Task: estimate the MACE-MPA-0+D3(BJ) (machine-learned potential) result for MgIn2SiO6 in R3.
Answer: lowest zone-center optical phonon frequency (negative if imaginary) 135.5 cm-1